Calculated properties

FeNbAs in F-43m, No. 216 / GGA-PBEsol / cell volume (Z = 4) 178.8 Å³
SnAu in P4/mmm, No. 123 / WC / cell volume 42.66 Å³ / number of atoms in the cell 2 / volume per atom 21.33 Å³
CaSr3O4 in Pm-3m, No. 221 / r²SCAN / cell volume 131.2 Å³ / number of formula units Z 1
Co6P7O24 in P21/m, No. 11 / r2SCAN+U / cell volume 848.0 Å³ / number of atoms in the cell 74 / volume per atom 11.46 Å³
Cu4Ag3 in R-3m, No. 166 / GGA-PBEsol / cell volume (hexagonal axes) 290.0 Å³ / number of formula units Z 3
AuNb2Ta3 in P4/mmm, No. 123 / PET-OMAD-S (machine-learned potential) / cell volume (Z = 1) 105.0 Å³ / volume per atom 17.51 Å³
TlSbO3 in R-3, No. 148 / r²SCAN / cell volume (hexagonal axes, Z = 6) 548.7 Å³ / volume per atom 18.29 Å³
CaSbS2Br in C2/m / r2SCAN+rVV10 / cell volume 531.6 Å³ / number of atoms in the cell 20